formula & symmetry & functional & ΔE$_{f}$ [eV per atom] \\
\hline
PtF2 & P42/mnm & r²SCAN & -0.96 \\